DFT results

When Cs5GeP3 in P-62m is calculated with r²SCAN+rVV10, the cell volume V (9 atoms) is 380.2 Å³ and the volume per atom is 42.24 Å³. When Ge2Bi2Se5 in R3m is calculated with r²SCAN+rVV10, the cell volume V (hexagonal axes, Z = 3) is 718.2 Å³. We ran PBEsol on ThCr2Si2-type HoFe2Si2 in I4/mmm, tetragonal and found that its cell volume V (10 atoms) is 143.5 Å³. We ran PBEsol on Ni3AgIn4 in Im-3m and found that its cell volume V is 256.2 Å³ and its number of formula units Z is 2. We ran PBEsol on MnFe3B4 in Pc and found that its cell volume V is 126.0 Å³ and its number of formula units Z is 2. When DyFe3Zn2 in P6/mmm is calculated with PBE, the cell volume V (Z = 3) is 276.7 Å³. We ran PET-OMat-S (machine-learned potential) on the Co-Mn compound CoMn in Pm-3m, cubic and found that its cell volume V is 23.16 Å³ and its number of formula units Z is 1. When gallium aluminum antimonide (GaAl2Sb3) in Cc, monoclinic is calculated with PBEsol, the cell volume V (24 atoms) is 698.0 Å³ and the volume per atom is 29.08 Å³. We ran r2SCAN on Hf2FeRh in P4/mmm and found that its cell volume V (4 atoms) is 65.76 Å³ and its volume per atom is 16.44 Å³. When B2 ScRu in Pm-3m, cubic is calculated with rev-vdW-DF2, the cell volume V is 32.34 Å³ and the number of formula units Z is 1. When sodium metagallate in Pna2_1, orthorhombic is calculated with r²SCAN+rVV10, the cell volume V is 206.9 Å³ and the number of formula units Z is 4. We ran PBE on cubic spinel Zn2GeO4 in Fd-3m and found that its cell volume V (56 atoms) is 604.5 Å³. When the Th-Pd-In compound Th2Pd2In in P4/mbm, tetragonal is calculated with PBEsol, the cell volume V is 232.5 Å³, the number of atoms in the cell is 10 and the volume per atom is 23.25 Å³. When MoSn15Ge16Si31Br in P1, triclinic is calculated with r2SCAN, the cell volume V is 1546 Å³ and the number of formula units Z is 1. When SrPbSn2O6 in Imm2 is calculated with r2SCAN, the cell volume V is 269.0 Å³ and the number of atoms in the cell is 20. We ran r2SCAN on the Mg-Au compound Mg2Au in Pnma, orthorhombic and found that its cell volume V is 227.9 Å³ and its number of atoms in the cell is 12.